Calculated properties

Hf3VN4 (space group Pmmm), on the lattice of Hf3TiN4 by r²SCAN+rVV10 -> density of states within about 0.2 eV of the Fermi energy 0.237 states/eV per atom, spin polarization near E_F -12.54 %, largest local spin magnetic moment μ_spin 1.947 μB
triclinic CoV3(PO4)4 (space group P1, No. 1) by r²SCAN+U shifted to the HSE06 gap -> theoretical energy difference ΔE (absorption onset minus band gap) 0.18 eV, direct absorption onset at α = 10 μm⁻¹ 1.84 eV, direct contribution to the absorption coefficient at 589 nm 8.4 per μm, photovoltaic efficiency limit of a 0.5 μm film from direct optical transitions 24.0 %